Simulation summary

GdNi4As2 in P42/mnm, tetragonal by r²SCAN -> energy above hull 15 meV/atom, cohesive energy 4.68 eV/atom, states at Fermi level 0.73 per eV per atom, unenhanced Sommerfeld coefficient 12.04 mJ/(mol K²), density 9.17 g/cm³
FeIr3 in Pm-3m, cubic, +1.5% uniaxial strain parallel to [110] by PBEsol+DMFT -> electronic heat capacity coefficient γ 15.124 mJ/(mol K²)
ZrTiGe in P-62m, hexagonal, at 10 GPa by PBEsol+DMFT -> electronic heat capacity coefficient γ 4.728 mJ/(mol K²)
HfTiOx glass (Hf:Ti = 74:26) by r2SCAN+rVV10 (remark: a learned potential made the glass) -> vibrational entropy at 300 K 2.33 k_B per atom, zero-point energy 69.7 meV/atom
Pt3Rh in Pm-3m by PBEsol+DMFT -> electronic heat capacity coefficient γ 20.600 mJ/(mol K²)
FeGa2S5 in Pmn21 by PET-MAD, harmonic, at constant volume, on a structure that the potential relaxed and DFT didn't -> harmonic heat capacity at 298 K by a learned potential 172.8 J/(mol K)
La2PdZnAs2O2 in P-4m2, +2.4% biaxial strain in the (110) plane by PBEsol+DMFT -> electronic heat capacity coefficient γ 10.376 mJ/(mol K²)
SrIrGa in P4/nmm, tetragonal by r²SCAN -> energy above hull 0.0 meV/atom, cohesive energy 4.53 eV/atom, states at Fermi level 0.12 per eV per atom, unenhanced Sommerfeld coefficient 0.87 mJ/(mol K²), density 8.12 g/cm³, formation energy with spin-orbit coupling -0.588 eV/atom
V2Al in I4/mmm, tetragonal by PBEsol+DMFT -> electronic heat capacity coefficient γ 8.022 mJ/(mol K²)
ZrCo2Zn in Fm-3m, cubic by PBEsol+DMFT -> electronic heat capacity coefficient γ 3.136 mJ/(mol K²)
AgBiZrS4 in Imma, orthorhombic by r²SCAN -> vibrational entropy (50 K) 38.5 J/(mol K), vibrational entropy (100 K) 94.5 J/(mol K), vibrational entropy (200 K) 185.5 J/(mol K), vibrational entropy (298 K) 247.8 J/(mol K), vibrational entropy (600 K) 365.4 J/(mol K), vibrational entropy (1000 K) 453.6 J/(mol K)
Sc5Nb2O12 in C2/m, monoclinic, -0.5% (100) biaxial strain by PBEsol+DMFT -> electronic heat capacity coefficient γ 2.98 mJ/(mol K²)